First-principles data

| formula | theory | remark | result |
|---|---|---|---|
| WGe2 on InAlAs2(110) | r²SCAN with HSE06 band edges | this method failed a lab check: a barrier's change between two contacts on one III–V crystal; this method failed a lab check: a barrier's change between two nitrides or other such compounds on Si or Ge | electron barrier height 0.46 eV; hole barrier height 0.90 eV |
| Ni on SiGe(001) | r²SCAN with HSE06 band edges | - | electron barrier height 0.760 eV; hole barrier height 0.274 eV |
| CoSn2/N-terminated diamond(111) | r²SCAN with HSE06 band edges | this method failed its lab check | electron barrier height 1.03 eV; hole barrier height 4.27 eV |
| Ga2O3(010) (β-gallia type)–Sn(100) interface | r²SCAN+rVV10 with HSE06 band edges | - | electron barrier height 0.91 eV |
| Immm K2PtS2(011) with a Pnma NiSi(001) overlayer | r²SCAN+rVV10 with HSE06 band edges | this method failed a lab check: a barrier's change between two metals on one substrate | electron barrier height 0.68 eV; hole barrier height 1.72 eV |
| TiSi2/GaP(110) | r²SCAN with HSE06 band edges | this method failed a lab check: a barrier's change between two contacts on one III–V crystal; this method failed a lab check: a barrier's change between two nitrides or other such compounds on Si or Ge | electron barrier height 1.03 eV; hole barrier height 1.20 eV |
| Ti5Sn3/Si(001) | r²SCAN with HSE06 band edges | this method failed its lab check | electron barrier height 0.24 eV; hole barrier height 0.88 eV |
| a-Sc2O3/Si | r²SCAN with hybrid band edges, after melting in r²SCAN | this method failed its lab check | conduction band offset ΔE_c (positive if lower in Si) 1.412 eV; valence band offset ΔE_v (positive if lower in Sc2O3) 3.248 eV |
| rock salt-type NaCl(001)–Zr(0001) interface | r²SCAN+rVV10 with HSE06 band edges | - | electron barrier height 1.75 eV |
| monolayer SnS on Cr(100) | r²SCAN+rVV10 with HSE06 band edges | the sheet didn't stay whole; this method failed a lab check: a barrier's change between two contacts, against spectra | electron barrier height 0.535 eV; hole barrier height 1.602 eV |
| scheelite-type BaWO4(101)–Au(111) interface | r²SCAN+rVV10 with HSE06 band edges | - | electron barrier height 3.76 eV |
| a-Al0.8Ta0.2O1.7/GaN | r²SCAN with hybrid band edges | a learned potential made the glass; this method failed a lab check: barrier for electrons | conduction band offset ΔE_c (positive if lower in GaN) 2.622 eV |
| a-InPrO3/GaN | r²SCAN with hybrid band edges | a learned potential made the glass; this method failed a lab check: barrier for electrons; 4f levels left out | conduction band offset ΔE_c (positive if lower in GaN) -0.337 eV |
| a-Ta2Ti2O9/GaN | r²SCAN with hybrid band edges | a learned potential made the glass; this method failed a lab check: barrier for electrons | conduction band offset ΔE_c (positive if lower in GaN) 0.936 eV |
| P6_3/mmc K3Sb(10-10) with a Pm-3m LaCd(110) overlayer | r²SCAN+rVV10 with HSE06 band edges | this method failed a lab check: a barrier's change between two metals on one substrate | electron barrier height -0.38 eV; hole barrier height 1.25 eV |
| P6_3mc AlN(10-10) with an I4_1/amd Sn(100) overlayer | r²SCAN+rVV10 with HSE06 band edges | this method failed a lab check: a barrier's change between two metals on one substrate | electron barrier height 2.47 eV; hole barrier height 3.17 eV |
| I4_1/a BaMoO4(101) with a Pnma IrSi(011) overlayer | r²SCAN+rVV10 with HSE06 band edges | this method failed a lab check: a barrier's change between two metals on one substrate | electron barrier height 0.856 eV; hole barrier height 4.67 eV |
| P6_3/mmc Na3Sb(0001) with a Fm-3m Ag(111) overlayer | r²SCAN+rVV10 with HSE06 band edges | this method failed a lab check: a barrier's change between two metals on one substrate | electron barrier height 0.121 eV; hole barrier height 0.766 eV |
| amorphous Si0.8La0.2O1.9 on Ge | r²SCAN with hybrid band edges | a learned potential made the glass; this method failed its lab check | conduction band offset ΔE_c (positive if lower in Ge) 4.146 eV; valence band offset ΔE_v (positive if lower in Si0.8La0.2O1.9) 3.404 eV |
| a-SrO/Ga2AsSb | r²SCAN with hybrid band edges | a learned potential made the glass; this method failed its lab check | conduction band offset ΔE_c (positive if lower in Ga2AsSb) 1.545 eV; valence band offset ΔE_v (positive if lower in SrO) 2.175 eV |
| Fm-3m LaMg3(111) on P63/mmc MoS2(0001) | r²SCAN+rVV10 with HSE06 band edges | this method failed a lab check: a barrier's change between two metals on one substrate | electron barrier height 0.49 eV; hole barrier height 0.96 eV |
| MoAl5/AlN(000-1) | r²SCAN with HSE06 band edges | this method failed its lab check | electron barrier height 2.14 eV; hole barrier height 3.46 eV |
| orthorhombic perovskite-type LaScO3(001)–Mg(0001) interface | r²SCAN+rVV10 with HSE06 band edges | - | electron barrier height 1.42 eV |
| fluorite-type CdF2(111)–Rh(111) interface | r²SCAN+rVV10 with HSE06 band edges | - | electron barrier height 0.848 eV |